When Zr7Pt3 (P63mc) is calculated with r²SCAN, the volume of the unit cell is 432.8 Å³, the number of formula units Z is 2 and the volume per atom is 21.64 Å³.

We ran rigid-ion Morse (force field) on Ti2ZnCaO6 (P4/mmm) and found that its volume of the unit cell is 112.8 Å³ and its number of formula units Z is 1.

We ran OFR2 on germanium selenide (P63/mmc) and found that its unit-cell volume is 87.14 Å³ and its number of atoms in the cell is 4.

When GaCo3Ge2 (P6/mmm) is calculated with r²SCAN, the volume of the unit cell is 82.38 Å³ and the number of atoms in the cell is 6.

When Y4SbBi3 (Pm-3m) is calculated with GGA-PBE, the cell volume V is 249.4 Å³ and the number of formula units Z is 1.

We ran r²SCAN on SnAl2GaLiAs4 (P3m1) and found that its volume of the unit cell (Z = 1) is 211.5 Å³.

We ran GGA-PBE on gallium nitride and found that its unit-cell volume (4 atoms) is 47.03 Å³.

We ran SevenNet-0 (machine-learned potential) on Ni3PtCo2 (Amm2) and found that its unit-cell volume (Z = 2) is 141.0 Å³ and its volume per atom is 11.75 Å³.

When In2Pd2AgNi (P3m1) is calculated with HSEsol, the unit cell volume (6 atoms) is 94.36 Å³.

When RuCoTiSi6 (I4mm) is calculated with PET-OMat-S (machine-learned potential), the unit cell volume (18 atoms) is 265.8 Å³ and the volume per atom is 14.76 Å³.

We ran HISS on GaZnHfMg (Pmmm) and found that its unit cell volume is 69.77 Å³, its number of formula units Z is 1 and its volume per atom is 17.44 Å³.

We ran r²SCAN+D3(BJ) on PtZr3SSe7 (P3m1) and found that its unit cell volume (12 atoms) is 289.2 Å³.

We ran rev-vdW-DF2 on NbTe3 (Cmcm) and found that its cell volume is 422.9 Å³ and its number of formula units Z is 4.

We ran r²SCAN on Ba2Sb2O7 (P-1) and found that its cell volume is 758.6 Å³, its number of formula units Z is 4 and its volume per atom is 17.24 Å³.

We ran r²SCAN on AlMnNb (P-62m) and found that its unit cell volume is 143.0 Å³ and its number of formula units Z is 3.

We ran vdW-DF2 on Ge3SiC6 (R3m) and found that its unit cell volume (hexagonal axes) is 366.4 Å³ and its number of formula units Z is 3.

We ran r²SCAN+rVV10 on InScMgI6 (P312) and found that its unit-cell volume is 352.8 Å³ and its number of formula units Z is 1.

We ran r²SCAN+rVV10 on BeKP (P4/nmm) and found that its cell volume V is 115.3 Å³ and its number of formula units Z is 2.

We ran PET-OMAD-S (machine-learned potential) on Nb5W4Mo (P4/mmm) and found that its unit-cell volume is 164.8 Å³ and its number of formula units Z is 1.

We ran GGA-PBEsol on dinickel silicide (Fmmm) and found that its unit cell volume (12 atoms) is 127.1 Å³ and its volume per atom is 10.59 Å³.

When InAg2Sr2 (C2/c) is calculated with GGA-PBEsol, the cell volume V is 545.5 Å³, the number of formula units Z is 4 and the volume per atom is 27.27 Å³.

We ran HSEsol on Tl2Al2SSe3 (P3m1) and found that its unit cell volume is 178.0 Å³ and its number of formula units Z is 1.

When AlMo3B8 (P6/mmm) is calculated with r²SCAN, the cell volume is 103.1 Å³ and the number of atoms in the cell is 12.

We ran PET-MAD-S 1.6 (machine-learned potential) on Mg2Ge2BiSb3 (C2) and found that its unit cell volume (16 atoms) is 513.3 Å³ and its volume per atom is 32.08 Å³.